Simulation summary

We ran DFT (r2SCAN) on Sr₄Mg in #87 and found that its field gradient Vzz (Sr) is -1.42 ×10²¹ V/m², its field gradient's asymmetry (Sr) is 0.78, its quadrupole coupling size (Sr) is 10.5 MHz, its highest NQR line (Sr) is 1.66 MHz, its field gradient Vzz (Mg) is -0.14 ×10²¹ V/m² and its field gradient's asymmetry (Mg) is 0.00.
When PbGeTe2 in R-3m is calculated with r2SCAN+rVV10, the field gradient Vzz (Pb) is -2.21 ×10²¹ V/m², the field gradient's asymmetry (Pb) is 0.00, the field gradient Vzz (Ge) is 0.139 ×10²¹ V/m², the field gradient's asymmetry (Ge) is 0.00, the quadrupole coupling size (Ge) is 0.659 MHz and the highest NQR line (Ge) is 0.110 MHz.